{"compound": "Cs2SnF6", "space_group": "P-3m1", "method": "DFT-PBE", "magnetic moment [μB/formula unit]": 0.00}
{"compound": "La3CsO5", "space_group": "R3m, #160", "method": "DFT-r2SCAN", "net magnetic moment [μB/formula unit]": 0.00}